Computed values

When C10H6N2O4 in C2/c is calculated with r2SCAN+rVV10, the electron mass (along [101]) is 2.2 m_e, the electron mass (at 17° from [10−1]) is 8.0 m_e and the electron mass (along b) is 38 m_e.

When a vacant oxygen site in LaY3O6 in C2 (4c (0.11, 0.4, 0.7)) is calculated with DD-RSH-CAM (remark: further charges may be stable), the transition level above valence band (+2/+1) is 3.97 eV, the transition level below conduction band (+2/+1) is 2.59 eV, the transition level above valence band (+1/0) is 5.06 eV and the transition level below conduction band (+1/0) is 1.50 eV.

We ran r2SCAN+rVV10 on a-Si91N9 (ρ = 2.351 g/cm³) (remark: a learned potential made the glass) and found that its Cahill-Pohl minimum thermal conductivity at 300 K is 1.1 W/(m K), its Cahill-Pohl minimum thermal conductivity at high temperature is 1.3 W/(m K), its longitudinal speed of sound is 7.78 km/s and its transverse speed of sound is 4.52 km/s.

When Pb5Zr4TiO15 in Cm is calculated with r²SCAN, the mean electron effective mass is 3.20 m_e.

When Y3MgAgAu2Ga2 in Amm2 is calculated with r²SCAN, the electrons per atom (filled shells, Ga 4s) is 1.3, the band centre from the Fermi level (filled shells, Ga 4s) is -6.37 eV, the electrons per atom (filled shells, Ga 4p) is 2.6 and the band centre from the Fermi level (filled shells, Ga 4p) is -2.46 eV.

When Ca3Al4Si6 in P-3m1 is calculated with r²SCAN, the mean Bader charge (Ca) is 1.39 e, the mean Bader charge (Al) is 1.88 e and the mean Bader charge (Si) is -1.95 e.

We ran r²SCAN on a neutral vacant copper site (next to 10 Cu and 2 Sn) in Cu8Sn in I4/mmm (27-atom host supercell) and found that its density of states within about 0.4 eV of the Fermi level is 0.297 states/eV per atom.

When La2Rh4AuSn3 in P-4m2 is calculated with r²SCAN, the absorption of a small sphere in water (400 to 700 nm) is 19 μm²/μm³ and the absorption of a small sphere in water (700 to 1350 nm) is 6.1 μm²/μm³.

We ran r2SCAN+rVV10 with HSE06 band edges on B3 BeTe(100)/cubic ZnTe(110) and found that its valence offset (film less substrate) is 0.531 eV and its conduction offset (film less substrate) is 0.881 eV.

We ran r²SCAN on KLaNi4As4 in P4/mmm and found that its bulk modulus is 56 GPa.

When TlScF6 in R-3 is calculated with r²SCAN (remark: doubtful: it relaxed to a cell whose proportions differ from the given one's by over 8%; without LO-TO splitting), the highest zone-center phonon frequency is 581 cm-1.

When C8H8Cu2N8 in P21/c is calculated with r2SCAN+rVV10, the elastic constant (C46) is -0.9 GPa.